Computed values

Crystal  Space group  Method  Result
HfHgS₂  R-3m  r2SCAN+rVV10  volume of the conventional unit cell (hexagonal axes, 12 atoms) 293.3 Å³
GeSi3O8  P2/m  rigid-ion Morse (force field)  volume of the conventional unit cell 103.3 Å³; number of atoms in the cell 12; volume per atom 8.605 Å³
Zr₃Pd₁₂Zn  P4/mmm  r²SCAN  volume of the conventional unit cell 250.6 Å³; number of formula units Z 1
LiF  P6₃/mmc  r²SCAN  volume of the conventional unit cell (4 atoms) 37.28 Å³; volume per atom 9.320 Å³
LaGeAl₃  I4mm  OFR2  volume of the conventional unit cell 203.1 Å³; number of formula units Z 2
Nb3GeC  Cmcm  r²SCAN  volume of the conventional unit cell (20 atoms) 295.2 Å³
Cu₂(PO₄)F  C2/c  r2SCAN+U+rVV10  volume of the conventional unit cell (64 atoms) 682.2 Å³
V₂CSe₂  R-3m  r2SCAN+rVV10  volume of the conventional unit cell (hexagonal axes) 227.0 Å³; number of formula units Z 3